Simulation summary

formula & space group & theory & result \\
\hline
ZnGeC & R-3m & DFT (r2SCAN) & cell volume V (hexagonal axes, Z = 6) 271.8 Å³ \\
PtI$_{3}$ & C2/c & r²SCAN+rVV10 & cell volume V 1061 Å³; number of atoms in the cell 32 \\
K$_{2}$CoPdF$_{6}$ & P4/mmm & CHGNet 0.3.0 (machine-learned potential) & cell volume V 151.7 Å³; number of atoms in the cell 10 \\
Hg$_{5}$Se$_{4}$Te & P3m1 & SevenNet-l3i5 (machine-learned potential) & cell volume V 643.1 Å³; number of formula units Z 2 \\